Simulation summary

Q: What does r2SCAN meta-GGA give for La2Rh7 (R-3m, rhombohedral)?
A: The net moment is 0.00 μB/formula unit.

Task: estimate the r2SCAN+U result for Mn2O5Sr2 (Pbam, orthorhombic).
Answer: net moment 0.00 μB/formula unit

Task: estimate the r2SCAN+rVV10 result for GeO4Sn2 (Cc, monoclinic).
Answer: net moment 0.00 μB/formula unit

Q: What does r2SCAN meta-GGA give for HMnOI (Cmc21)?
A: The net moment is 0.00 μB/formula unit.

Q: What does HSE06+D3 give for Cs2MnGeCl6 (Amm2)?
A: The net moment is 0.00 μB/formula unit.

Q: What does rev-vdW-DF2 give for CdS2Ta (P6_3/mmc, hexagonal)?
A: The net moment is 0.00 μB/formula unit.

Task: estimate the DFT (PBE) result for IMn2P (P3m1, trigonal) (remark: not the ground state).
Answer: net moment 7.65 μB/formula unit

Q: What does r2SCAN+rVV10 give for P2Se6Sn (R3, rhombohedral)?
A: The net moment is 0.00 μB/formula unit.

Task: estimate the r2SCAN meta-GGA result for ZnGe8N10 (R-3).
Answer: net moment 0.00 μB/formula unit

Q: What does r2SCAN meta-GGA give for Pt6Rh2Ru (C2/m, monoclinic)?
A: The net moment is 0.00 μB/formula unit.

Q: What does BEEF-vdW give for MoO10V2W (P-4, tetragonal) (remark: not the ground state; doubtful: it relaxed to a cell whose proportions differ from the given one's by over 8%)?
A: The net moment is 2.00 μB/formula unit.

Q: What does r2SCAN+rVV10 give for MgNaSb (P4/nmm, tetragonal)?
A: The net moment is 0.00 μB/formula unit.

Q: What does r2SCAN meta-GGA give for Cu2O4Zn3 (P-3m1, trigonal)?
A: The net moment is 0.00 μB/formula unit.

Task: estimate the r2SCAN+rVV10 result for AlPS2Zn2 (P3m1, trigonal).
Answer: net moment 0.00 μB/formula unit

Task: estimate the r2SCAN meta-GGA result for B6Ba2O12Pb (R-3c, rhombohedral).
Answer: net moment 0.00 μB/formula unit

Q: What does DFT (PBE) give for Mn2PtZn (P4mm, tetragonal) (remark: not the ground state)?
A: The net moment is 6.62 μB/formula unit.

Q: What does DFT-LDA give for MoS2Se2V (P-6m2, hexagonal)?
A: The net moment is 0.45 μB/formula unit.

Task: estimate the r2SCAN meta-GGA result for Au4Yb (I4/m, tetragonal).
Answer: net moment 0.00 μB/formula unit

Task: estimate the r2SCAN meta-GGA result for CdGa4S4Se4Zn (P-42m, tetragonal).
Answer: net moment 0.00 μB/formula unit

Q: What does r2SCAN meta-GGA give for N2SnZr3 (P6_3/mmc, hexagonal)?
A: The net moment is 0.00 μB/formula unit.

Q: What does r2SCAN meta-GGA give for CrIr (Pnma, orthorhombic)?
A: The net moment is 0.00 μB/formula unit.

Q: What does r2SCAN meta-GGA give for Cl4TlZn (P-3, trigonal)?
A: The net moment is 0.00 μB/formula unit.

Task: estimate the r2SCAN meta-GGA result for caesium trifluoride (CsF3) (Cmcm, orthorhombic).
Answer: net moment 0.00 μB/formula unit

Q: What does r2SCAN meta-GGA give for CO3Y4 (Pm-3m, cubic)?
A: The net moment is 0.00 μB/formula unit.